formula; symmetry; theory; result
SnGeS4; P-42c; PBEsol; "unit cell volume 296.2 Å³; number of atoms in the cell 12"
W2MoN3; P-62m; r2SCAN; "cell volume V (6 atoms) 60.90 Å³; volume per atom 10.15 Å³"
Sc3C; R-3m; PBEsol; volume of the unit cell (hexagonal axes, Z = 3) 228.9 Å³
In2SeS; Pmn21; LDA; "cell volume V 187.2 Å³; number of atoms in the cell 8"
CuZn2Ga; P4/mmm; HISS; "conventional cell volume 58.24 Å³; number of formula units Z 1"
Sr2TiSnO6; Fm-3m; rigid-ion Morse (force field); "volume of the conventional unit cell 509.4 Å³; number of atoms in the cell 40; volume per atom 12.73 Å³"
Ag3CuAl2; Pm; r2SCAN; "cell volume V (Z = 1) 92.87 Å³; volume per atom 15.48 Å³"
fluorite-type platinum dialuminide; Fm-3m; HSE06; "unit cell volume (Z = 4) 205.6 Å³; volume per atom 17.13 Å³"